At the r2SCAN level, Mg2UTeO8 in No. 65 shows a hole mass (along c) of 1.3 m_e, a hole mass (along a) of 3.2 m_e and a hole mass (along b) of 3.7 m_e. At the r2SCAN level, Si3P4 in No. 121 shows a formation energy of -0.15 eV/atom. At the r2SCAN level, neutral interstitial carbon (C_i) in Pt2Ag3 in No. 10 (40 atoms/cell) shows a largest shift of a host atom of 0.224 Å. At the r2SCAN level, RbErO2 in R-3m shows a formation energy of -3.01 eV/atom. At the r2SCAN+rVV10 level, Ge4TeSe3 in No. 160 shows a polar well depth upper bound of 35.7 meV/atom and a non-polar reference's energy above the crystal of 35.7 meV/atom. At the r2SCAN level, Ca2AgGa3Al4 in No. 115 shows an electrons per atom (filled shells, Al 3p) of 2.3 and a band centre from the Fermi level (filled shells, Al 3p) of -3.46 eV. At the HSE06 level, gamma-Li3PO4(310) surface (top layer 2 Li (out of Li6P2O4), then O, O, Li4P2O4 (out of Li6P2O4) and O, from the bulk band edges) shows a surface electron affinity of -0.63 eV. According to MS-B86bl, Ag2AsGaO4 in No. 164 has a calculated smallest direct gap of 1.596 eV. At the r2SCAN + SOC level, MoFeCoNi in No. 119 shows an orbital moments (spins along a, Co) of 0.044 μB. According to r2SCAN, the (013) surface of ScFeCo in Imma has a work function of 3.67 eV. At the r2SCAN level, NiRh2Ir in No. 12 shows a net magnetic moment of 0.00 μB/atom. According to r2SCAN, Mg2PtSi in No. 194 has a field gradient Vzz (Mg) of -0.02 ×10²¹ V/m², a field gradient Vzz (Si) of 6.28 ×10²¹ V/m² and a field gradient's asymmetry (Si) of 0.00. According to r2SCAN, TaNbCo in No. 69 has a states at the Fermi level per eV per atom of its element (Ta 5d) of 0.72, a states at the Fermi level per eV per atom of its element (Nb 4d) of 0.83 and a states at the Fermi level per eV per atom of its element (Co 3d) of 0.51. According to r2SCAN, Hf2TiInN in No. 123 has an interband ε2 (0.5 eV) of 57, an interband ε2 (0.75 eV) of 44, an interband ε2 (1 eV) of 32, an interband ε2 (1.25 eV) of 22, an interband ε2 (1.5 eV) of 19 and an interband ε2 (2 eV) of 16. At the r2SCAN level, Al5As2 in No. 115 shows a volume of 19.9 Å³/atom. According to r2SCAN, CaIn6Ga2 in C2/m has an elastic constant (C44) of 11.4 GPa, an elastic constant (C55) of 12.5 GPa, an elastic constant (C66) of 18.9 GPa, an elastic constant (C15) of -1.1 GPa, an elastic constant (C25) of -0.6 GPa and an elastic constant (C35) of 0.6 GPa. At the r2SCAN level, NiGe in No. 194 shows a strongest Raman line of 175 cm-1. At the r2SCAN+rVV10 with HSE06 band edges level, a film of cubic GaAs(111)B on trigonal CaCd2As2(0001) shows a valence offset (film less substrate) of 0.376 eV and a conduction offset (film less substrate) of 0.777 eV. According to r2SCAN, Mg8NiRh12CuAs12 in No. 221 has a net magnetic moment of 0.00 μB/atom. According to HSE06 + SOC, InAlSe2 in No. 15 has a undoped conductivity over relaxation time (best conducting, 300 K) of 3.9e-05 ×10¹⁸ per Ω m s, a undoped conductivity over relaxation time (best conducting, 600 K) of 0.025 ×10¹⁸ per Ω m s, a undoped conductivity over relaxation time (best conducting, 900 K) of 0.29 ×10¹⁸ per Ω m s, a undoped conductivity over relaxation time (second, 300 K) of 2.2e-05 ×10¹⁸ per Ω m s, a undoped conductivity over relaxation time (second, 600 K) of 0.013 ×10¹⁸ per Ω m s and a undoped conductivity over relaxation time (second, 900 K) of 0.15 ×10¹⁸ per Ω m s. According to r2SCAN+rVV10, PdZr2Te4 in No. 12 has a formation energy of -0.92 eV/atom. According to r2SCAN, Ti4GeB2N2(10-13) surface in No. 187 has a surface energy of 2.09 J/m2. At the PET-OMAD-S (machine-learned potential) level, Al2B2P3N in No. 156 shows a bulk modulus of 133 GPa. According to PBEsol, ZnN in No. 216 has a lattice constant a of 4.519 Å, a density of 5.714 g/cm³ and a mean distance to the nearest neighbour of 1.957 Å. At the r2SCAN level, a neutral calcium monovacancy (V_Ca) in two-layer pseudowollastonite (CaSiO3) (4c position, (x, y, z) = (0.25, 0.25, 0), calcium-rich environment) shows a unrelaxed formation energy of 12.33 eV and a change of net moment of 2 μB. At the PBEsol level, perovskite KTaO3 (shear strain of +1.2% between the [110] and [001] directions) shows a lowest optical phonon at the zone centre (negative if imaginary) of 39.19 cm⁻¹. According to HSEsol, Sr4AsBiO in No. 107 (at the lattice parameters of Sr4SbBiO) has a calculated smallest direct gap of 1.506 eV. According to HSE06, a rhodium substitutional on magnesium (Rh_Mg) in aluminum-magnesium-oxygen glass (28.6 at.% Al, 14.3 at.% Mg and 57.1 at.% O) (mean value for the sites sampled) (remark: this method failed its lab check; a learned potential made the glass) has a transition level above valence band (+2/+1) of 0.67 eV, a transition level below conduction band (+2/+1) of 4.51 eV, a transition level above valence band (+1/0) of 2.46 eV, a transition level below conduction band (+1/0) of 2.72 eV, a transition level above valence band (0/-1) of 3.79 eV and a transition level below conduction band (0/-1) of 1.38 eV. According to r2SCAN, Rb3SbSe3 in No. 198 has a net magnetic moment of 0.00 μB/atom. According to r2SCAN, ScCo2Ga3 in No. 63 has a field gradient Vzz (Sc) of -3.31 ×10²¹ V/m², a field gradient's asymmetry (Sc) of 0.89, a quadrupole coupling size (Sc) of 17.6 MHz, a highest NQR line (Sc) of 3.45 MHz, a field gradient Vzz (Co) of 2.31 ×10²¹ V/m² and a field gradient's asymmetry (Co) of 0.47. According to r2SCAN, BaAg2In in No. 194 has a colour CIELAB (L*) of 83, a colour CIELAB (a*) of -9, a colour CIELAB (b*) of 19 and a colour CIELAB (C*) of 21. According to r2SCAN+U+rVV10, RbTlV2Cl8 in No. 148 has a hole mass (in the ab plane) of 4.1 m_e and a hole mass (along c) of 14 m_e.